DFT results

According to r²SCAN, Ga4In3Au4 (#71) has an energy above hull of 99 meV/atom, a cohesive energy of 3.10 eV/atom, a states at Fermi level of 0.34 per eV per atom, an unenhanced Sommerfeld coefficient of 8.7 mJ/(mol K²), a density of 10.62 g/cm³ and a formation energy with spin-orbit coupling of -0.178 eV/atom.